Computed values

Sc5HfSb6 in C2/m, #12; r2SCAN+rVV10; imaginary dielectric function ε_2 (interband only) at 0.5 eV: 6.1; imaginary dielectric function ε_2 (interband only) at 0.75 eV: 11; imaginary dielectric function ε_2 (interband only) at 1 eV: 11; imaginary dielectric function ε_2 (interband only) at 1.25 eV: 11; imaginary dielectric function ε_2 (interband only) at 1.5 eV: 13; imaginary dielectric function ε_2 (interband only) at 2 eV: 16
ordered GeTe0.75S0.25 in R-3m, #166; r2SCAN+rVV10; V/N: 26.9 A^3/atom